Simulation summary

We ran r²SCAN on Zr2Ti2GaC3 in P63/mmc, No. 194 and found that its energy above the hull (EAH) is 42 meV per atom, its cohesive energy Ec is 6.70 eV/atom, its density of states at the Fermi level is 0.20 per eV per atom, its unrenormalized Sommerfeld coefficient γ0 is 3.68 mJ/(mol K²) and its crystal density is 5.88 g/cm^3.

When SrPuI4 in C2/m is calculated with r²SCAN+rVV10, the energy above the hull (EAH) is 58 meV per atom, the cohesive energy Ec is 3.54 eV/atom, the density of states at the Fermi level is 0.10 per eV per atom, the unrenormalized Sommerfeld coefficient γ0 is 1.38 mJ/(mol K²), the crystal density is 5.29 g/cm^3 and the formation enthalpy with spin-orbit coupling is -1.562 eV/atom.

When HfNb2Mo in Immm, No. 71 is calculated with r²SCAN, the energy above the hull (EAH) is 20 meV per atom, the cohesive energy Ec is 6.27 eV/atom, the density of states at the Fermi level is 1.02 per eV per atom, the unrenormalized Sommerfeld coefficient γ0 is 9.56 mJ/(mol K²), the crystal density is 10.48 g/cm^3 and the formation enthalpy with spin-orbit coupling is -0.058 eV/atom.

We ran r²SCAN on YCoRuB2 in I-4m2 and found that its energy above the hull (EAH) is 36 meV per atom, its cohesive energy Ec is 6.04 eV/atom, its density of states at the Fermi level is 0.20 per eV per atom, its unrenormalized Sommerfeld coefficient γ0 is 2.35 mJ/(mol K²) and its crystal density is 6.84 g/cm^3.

We ran r²SCAN on ZrMn2Ge2 in I4/mmm, No. 139 and found that its energy above the hull (EAH) is 69 meV per atom, its cohesive energy Ec is 4.40 eV/atom, its density of states at the Fermi level is 0.47 per eV per atom, its unrenormalized Sommerfeld coefficient γ0 is 5.60 mJ/(mol K²) and its crystal density is 7.35 g/cm^3.

We ran r²SCAN on Sc2HfAlC in P4/mmm and found that its energy above the hull (EAH) is 31 meV per atom, its cohesive energy Ec is 5.78 eV/atom, its density of states at the Fermi level is 0.37 per eV per atom, its unrenormalized Sommerfeld coefficient γ0 is 4.35 mJ/(mol K²), its crystal density is 5.71 g/cm^3 and its formation enthalpy with spin-orbit coupling is -0.659 eV/atom.

We ran r²SCAN on SrRh3BAs in Cmcm, No. 63 and found that its energy above the hull (EAH) is 89 meV per atom, its cohesive energy Ec is 5.13 eV/atom, its density of states at the Fermi level is 0.33 per eV per atom, its unrenormalized Sommerfeld coefficient γ0 is 4.68 mJ/(mol K²) and its crystal density is 7.81 g/cm^3.

When Ag2Au4Zn5 in C2/m, No. 12 is calculated with r²SCAN, the energy above the hull (EAH) is 64 meV per atom, the cohesive energy Ec is 2.56 eV/atom, the density of states at the Fermi level is 0.27 per eV per atom, the unrenormalized Sommerfeld coefficient γ0 is 6.9 mJ/(mol K²), the crystal density is 12.05 g/cm^3 and the formation enthalpy with spin-orbit coupling is -0.129 eV/atom.

When Mn6O11F in C2, No. 5 is calculated with r²SCAN+U, the energy above the hull (EAH) is 28 meV per atom, the density of states at the Fermi level is 0.11 per eV per atom, the unrenormalized Sommerfeld coefficient γ0 is 4.7 mJ/(mol K²) and the crystal density is 5.08 g/cm^3.

We ran r²SCAN+rVV10 on LaAgBiSb in P4/nmm, No. 129 and found that its energy above the hull (EAH) is 0.0 meV per atom, its cohesive energy Ec is 3.99 eV/atom, its density of states at the Fermi level is 0.23 per eV per atom, its unrenormalized Sommerfeld coefficient γ0 is 2.16 mJ/(mol K²), its crystal density is 8.77 g/cm^3 and its formation enthalpy with spin-orbit coupling is -0.806 eV/atom.

We ran r²SCAN on HoCuPb in P63/mmc, No. 194 (remark: 4f levels left out) and found that its energy above the hull (EAH) is 100 meV per atom, its density of states at the Fermi level is 0.30 per eV per atom, its unrenormalized Sommerfeld coefficient γ0 is 2.10 mJ/(mol K²), its crystal density is 10.9 g/cm^3 and its formation enthalpy with spin-orbit coupling is -0.440 eV/atom.

When V6Mo5Ir in Immm, No. 71 is calculated with r²SCAN, the energy above the hull (EAH) is 7 meV per atom, the cohesive energy Ec is 5.55 eV/atom, the density of states at the Fermi level is 0.51 per eV per atom, the unrenormalized Sommerfeld coefficient γ0 is 14.4 mJ/(mol K²), the crystal density is 9.56 g/cm^3 and the formation enthalpy with spin-orbit coupling is -0.272 eV/atom.

We ran r²SCAN on TaNi4Zn5 in P4/mmm, No. 123 and found that its energy above the hull (EAH) is 57 meV per atom, its cohesive energy Ec is 3.58 eV/atom, its density of states at the Fermi level is 0.49 per eV per atom, its unrenormalized Sommerfeld coefficient γ0 is 11.6 mJ/(mol K²), its crystal density is 9.95 g/cm^3 and its formation enthalpy with spin-orbit coupling is -0.191 eV/atom.

We ran r²SCAN on Cu3GeBr2F6 in C2/m, No. 12 and found that its energy above the hull (EAH) is 62 meV per atom, its cohesive energy Ec is 3.58 eV/atom, its density of states at the Fermi level is 0.40 per eV per atom, its unrenormalized Sommerfeld coefficient γ0 is 11.2 mJ/(mol K²) and its crystal density is 4.91 g/cm^3.

We ran r²SCAN on SrCaPtAg in Amm2 and found that its energy above the hull (EAH) is 47 meV per atom, its cohesive energy Ec is 3.72 eV/atom, its density of states at the Fermi level is 0.38 per eV per atom, its unrenormalized Sommerfeld coefficient γ0 is 3.60 mJ/(mol K²), its crystal density is 6.75 g/cm^3 and its formation enthalpy with spin-orbit coupling is -0.580 eV/atom.

When Ti3Ni5P4 in Pm, No. 6 is calculated with r²SCAN, the energy above the hull (EAH) is 9 meV per atom, the cohesive energy Ec is 5.21 eV/atom, the density of states at the Fermi level is 0.46 per eV per atom, the unrenormalized Sommerfeld coefficient γ0 is 13.0 mJ/(mol K²) and the crystal density is 6.47 g/cm^3.

When IrPdCuSn in F-43m, No. 216 is calculated with r²SCAN, the energy above the hull (EAH) is 64 meV per atom, the cohesive energy Ec is 4.79 eV/atom, the density of states at the Fermi level is 0.46 per eV per atom, the unrenormalized Sommerfeld coefficient γ0 is 4.28 mJ/(mol K²), the crystal density is 13.21 g/cm^3 and the formation enthalpy with spin-orbit coupling is -0.184 eV/atom.

We ran r²SCAN on Zr5Pt in Cm and found that its energy above the hull (EAH) is 82 meV per atom, its cohesive energy Ec is 6.03 eV/atom, its density of states at the Fermi level is 1.19 per eV per atom, its unrenormalized Sommerfeld coefficient γ0 is 16.80 mJ/(mol K²), its crystal density is 8.18 g/cm^3 and its formation enthalpy with spin-orbit coupling is -0.335 eV/atom.

When Sc6MgIn in P4/mmm, No. 123 is calculated with r²SCAN, the energy above the hull (EAH) is 40 meV per atom, the cohesive energy Ec is 3.70 eV/atom, the density of states at the Fermi level is 0.87 per eV per atom, the unrenormalized Sommerfeld coefficient γ0 is 16.32 mJ/(mol K²) and the crystal density is 3.57 g/cm^3.

When Ti5Nb in Amm2 is calculated with r²SCAN, the energy above the hull (EAH) is 66 meV per atom, the cohesive energy Ec is 4.91 eV/atom, the density of states at the Fermi level is 1.06 per eV per atom, the unrenormalized Sommerfeld coefficient γ0 is 15.00 mJ/(mol K²) and the crystal density is 5.24 g/cm^3.

When WMo5Al2 in P-4m2 is calculated with r²SCAN, the energy above the hull (EAH) is 5 meV per atom, the cohesive energy Ec is 5.64 eV/atom, the density of states at the Fermi level is 0.44 per eV per atom, the unrenormalized Sommerfeld coefficient γ0 is 8.32 mJ/(mol K²), the crystal density is 9.82 g/cm^3 and the formation enthalpy with spin-orbit coupling is -0.222 eV/atom.

We ran r²SCAN on Nb3Fe5Co3Al in P3m1, No. 156 and found that its energy above the hull (EAH) is 118 meV per atom, its cohesive energy Ec is 5.13 eV/atom, its density of states at the Fermi level is 0.95 per eV per atom, its unrenormalized Sommerfeld coefficient γ0 is 26.8 mJ/(mol K²) and its crystal density is 8.05 g/cm^3.

We ran r²SCAN on Ca2Au5Si in I4mm, No. 107 and found that its energy above the hull (EAH) is 104 meV per atom, its cohesive energy Ec is 3.78 eV/atom, its density of states at the Fermi level is 0.28 per eV per atom, its unrenormalized Sommerfeld coefficient γ0 is 5.28 mJ/(mol K²), its crystal density is 9.77 g/cm^3 and its formation enthalpy with spin-orbit coupling is -0.551 eV/atom.

When Rb2UPuSe4 in P2/m is calculated with r²SCAN+rVV10, the energy above the hull (EAH) is 0.0 meV per atom, the cohesive energy Ec is 4.50 eV/atom, the density of states at the Fermi level is 0.30 per eV per atom, the unrenormalized Sommerfeld coefficient γ0 is 5.60 mJ/(mol K²), the crystal density is 6.31 g/cm^3 and the formation enthalpy with spin-orbit coupling is -1.708 eV/atom.